First-principles data

| Formula | Symmetry | Method | Remark | Result |
|---|---|---|---|---|
| RuPdSb | No. 216 | optB88-vdW | - | cell volume 233.5 Å³; number of atoms in the cell 12; volume per atom 19.46 Å³ |
| Mg2MnTaO6 | No. 11 | r2SCAN+U | - | unit cell volume 208.4 Å³; number of atoms in the cell 20 |
| GdB3O6 | No. 9 | r2SCAN meta-GGA | - | unit-cell volume 556.8 Å³; number of formula units Z 4 |
| cubic RbCdF3 | Pm-3m | PBE+D3(BJ) | - | unit cell volume 89.34 Å³; number of formula units Z 1; volume per atom 17.87 Å³ |
| Pb3Cd2Te5 | No. 12 | DFT (PBEsol) | - | cell volume V (20 atoms) 610.3 Å³ |
| MoWIr4Si2 | P4/mmm | PET-OMat-S (machine-learned potential) | - | volume of the unit cell (8 atoms) 112.9 Å³ |
| Na2SiS3 | No. 12 | r2SCAN meta-GGA | - | cell volume (Z = 4) 537.8 Å³; volume per atom 22.41 Å³ |
| Ag2TiN2 | No. 164 | HISS | - | unit cell volume (Z = 1) 61.85 Å³ |
| LiMgHf2Al2 | No. 115 | DFT (PBE) | - | cell volume (Z = 1) 115.6 Å³; volume per atom 19.27 Å³ |
| SrTcO3 | No. 12 | r2SCAN meta-GGA | - | volume of the unit cell (Z = 4) 300.5 Å³; volume per atom 15.03 Å³ |
| MnNiPdSe6 | No. 149 | r2SCAN+rVV10 | not the ground state | unit-cell volume (Z = 1) 177.5 Å³ |
| LiRh2Al | No. 225 | r2SCAN meta-GGA | - | unit cell volume (Z = 4) 202.4 Å³; volume per atom 12.65 Å³ |
| CsRbLi2Br2Cl2 | No. 38 | MS1 | - | volume of the conventional unit cell 504.5 Å³; number of formula units Z 2; volume per atom 31.53 Å³ |
| Al4PSbAs2 | I-4 | GFN1-xTB (tight binding) | - | unit-cell volume (16 atoms) 357.3 Å³ |
| ordered Mg0.5Zn0.5S0.25Se0.75 | No. 156 | SCAN | - | unit-cell volume (8 atoms) 187.3 Å³ |
| triclinic CuWO4 | P-1 | r2SCAN meta-GGA | not the ground state | unit cell volume 133.5 Å³; number of atoms in the cell 12 |